DFT results

According to DFT-r2SCAN, tetragonal YRu2Ge2 in I4/mmm has an EPC constant λ of 0.30, a relative contribution of the three lowest phonon branches to λ of 40 %, a SC transition temperature (Tc) of 0.00 K, a superconducting Tc from anisotropic theory of 0.00 K, a renormalized Sommerfeld coefficient γ_0(1 + λ_ep) of 6.1 mJ/(K² mol of formula units) and a D(E_F) including both spins of 0.40 per eV per atom.

According to DFT-r2SCAN, Au3In in Pmmn has a heat of formation of -0.14 eV atom⁻¹.

At the DFT-r2SCAN level, Sr2Pt4Ge3P in P-4m2 shows an average Bader charge of Sr of 1.43 e, an average Bader charge of Pt of -0.91 e, an average Bader charge of Ge of 0.33 e and an average Bader charge of P of -0.22 e.

At the DFT-r2SCAN level, rhombohedral Co2Pd3 in R-3m shows a L* of 87, an a* (CIELAB colour) of 1, a b* value of 5 and a chroma (C*_ab) of 5.

According to DFT-r2SCAN, cubic Nb3Mo in Fm-3m has a mean atomic volume of 17.3 Å3/atom.

At the DFT-r2SCAN level, ScNi4Ga in F-43m shows a heat of formation of -0.41 eV atom⁻¹.

According to DFT-r2SCAN, WGe2 in Pnma has a Fermi-level density of states of 0.11 per eV per atom.

According to r²SCAN with HSE06 band edges, Sn on Bi's site in Sr2Bi2O5 in P21/m (site 2e at 0.62 0.25 0.04, in the growth that favours it most) has a formation energy (E_F = E_g/2) of 1.17 eV.

According to DFT-r2SCAN, tetragonal CaZnGa3 in I4mm has a ρ of 5.47 g/cc, an energy relative to the most stable decomposition products of 14 meV per atom, a cohesive energy per atom of 2.84 eV atom⁻¹ and a total DOS at the Fermi energy of 0.18 per eV per atom.

At the TM level, tetragonal WPt4Ag3 in I4/mmm shows a heat of formation of 0.00 eV atom⁻¹.

At the DFT-HSE06 level, monoclinic GaAl4P5 in P21 shows a calculated minimum direct energy gap of 2.90 eV and a calculated band gap in the presence of spin-orbit coupling of 2.52 eV.

At the DFT-r2SCAN level, cubic Li2PdSi in F-43m shows a net magnetic moment μ of 0.00 μ_B/atom.

At the DFT-PBEsol level, LiBaOH in P4/nmm shows a calculated E_g (direct) of 2.180 eV.

At the DFT-HSE06 level, GaAl3P2Sb2 in Amm2 shows a calculated electronic band gap of 1.13 eV.

At the r²SCAN+rVV10 level, monoclinic Hf2SnO6 in P21/c shows a net magnetic moment μ of 0.00 μ_B/atom.

According to DFT-r2SCAN, LaScZn2Al2 in P-3m1 has a ρλ figure of merit along the worst transport axis of 36.3 ×10⁻¹⁶ Ω m² and a current spin polarization of -12 %.